We ran SG4 on Ba3MgAg2 (space group P4/mmm) and found that its unit cell volume is 206.6 Å³, its number of formula units Z is 1 and its volume per atom is 34.43 Å³.
When cadmium silicon phosphide (space group I-42d) is calculated with HISS, the unit cell volume (16 atoms) is 335.3 Å³ and the volume per atom is 20.96 Å³.
When Sc11Tl2B20 (space group P-6m2) is calculated with r2SCAN, the unit cell volume (Z = 1) is 372.9 Å³.
We ran PBEsol on O3-type sodium cobalt oxide and found that its unit cell volume (hexagonal axes, Z = 3) is 111.5 Å³.
When GaIn3Sb4 (space group Pmm2) is calculated with PBEsol, the unit cell volume is 264.5 Å³ and the number of formula units Z is 1.
When SnSb4 (space group R-3m) is calculated with rev-vdW-DF2, the unit cell volume (hexagonal axes, Z = 3) is 441.9 Å³.
When Cs2InPu3O12 (space group R-3m) is calculated with r2SCAN, the unit cell volume (hexagonal axes, 54 atoms) is 981.2 Å³.
We ran LDA on InAl3P2As2 (space group P-4m2) and found that its unit cell volume is 178.1 Å³ and its number of formula units Z is 1.